Calculated properties

| crystal | space group | method | result |
|---|---|---|---|
| Pt$_4$Ag$_3$ | I4/mmm, No. 139 | HSE06 | conventional cell volume 224.6 Å³; number of formula units Z 2; volume per atom 16.05 Å³ |
| CsCl-type ScZn | - | LDA | conventional cell volume 34.33 Å³; number of atoms in the cell 2 |
| Rb$_3$AmO$_4$ | P2/c, No. 13 | r²SCAN | conventional cell volume 316.3 Å³; number of formula units Z 2 |
| TiRuS$_3$ | P2$_1$/m, No. 11 | r²SCAN+rVV10 | conventional cell volume (Z = 4) 330.4 Å³; volume per atom 16.52 Å³ |
| Li$_2$Al | Cmmm, No. 65 | PET-OMAD-S (machine-learned potential) | conventional cell volume 193.6 Å³; number of formula units Z 4 |
| CsNa(IO3)2 | R3 | r²SCAN | conventional cell volume (hexagonal axes) 564.9 Å³; number of atoms in the cell 30 |
| TiMo3C4 | P3m1 | LDA | conventional cell volume 91.37 Å³; number of atoms in the cell 8 |
| Sb$_2$Se | Cmm2, No. 35 | r²SCAN+rVV10 | conventional cell volume 338.5 Å³; number of atoms in the cell 12 |
| KRbLi$_2$Cd$_2$O$_4$ | Cm, No. 8 | r²SCAN-L | conventional cell volume 302.0 Å³; number of formula units Z 2 |
| NaYbSe$_2$ | P6$_3$/mmc, No. 194 | PET-OMat-S (machine-learned potential) | conventional cell volume (8 atoms) 205.4 Å³ |
| Y$_2$Sc$_2$InN$_5$ | R3m, No. 160 | vdW-DF2 | conventional cell volume (hexagonal axes) 413.3 Å³; number of atoms in the cell 30 |
| YMoN$_2$ | P$\bar{1}$, No. 2 | r²SCAN | conventional cell volume (Z = 4) 191.5 Å³ |
| L10 CoPt | P4/mmm, No. 123 | PET-OMat-S (machine-learned potential) | conventional cell volume (Z = 1) 26.89 Å³ |
| half-Heusler YNiBi | F$\bar{4}$3m, No. 216 | r²SCAN+rVV10 | conventional cell volume (Z = 4) 264.8 Å³; volume per atom 22.07 Å³ |
| Mn3Co4Ge6 | Cmm2 | r²SCAN | conventional cell volume 344.8 Å³; number of atoms in the cell 26 |
| NbVN$_2$ | P$\bar{6}$m2, No. 187 | PET-MAD-S 1.6 (machine-learned potential) | conventional cell volume 38.91 Å³; number of atoms in the cell 4 |